| compound | symmetry | functional | result |
|---|---|---|---|
| Sn6Nb6Hf | No. 191 | r2SCAN | electrons per atom (filled shells, Hf 5d) 3.0; band centre from the Fermi level (filled shells, Hf 5d) -2.06 eV; electrons per atom (filled shells, Nb 4d) 4.3; band centre from the Fermi level (filled shells, Nb 4d) -2.36 eV; electrons per atom (filled shells, Sn 5s) 1.3; band centre from the Fermi level (filled shells, Sn 5s) -7.97 eV |
| InBiS2 | No. 12 | r2SCAN+rVV10 | electrons per atom (filled shells, In 5p) 1.6; electrons per atom (filled shells, S 3p) 4.7; band centre from the Fermi level (filled shells, S 3p) -3.40 eV |
| cubic Ni3B7O13Cl | - | r2SCAN+U | electrons per atom (filled shells, Ni 3d) 8.2; band centre from the valence band top (filled shells, Ni 3d) -2.59 eV; electrons per atom (filled shells, B 2p) 1.0; band centre from the valence band top (filled shells, B 2p) -5.65 eV; electrons per atom (filled shells, O 2p) 5.0; band centre from the valence band top (filled shells, O 2p) -3.49 eV |
| InAg2GdO4 | No. 164 | r2SCAN | electrons per atom (filled shells, Ag 4d) 9.7; band centre from the valence band top (filled shells, Ag 4d) -2.59 eV; electrons per atom (filled shells, Gd 5d) 1.2; band centre from the valence band top (filled shells, Gd 5d) -3.00 eV; electrons per atom (filled shells, Gd 4f) 7.1; band centre from the valence band top (filled shells, Gd 4f) -2.36 eV |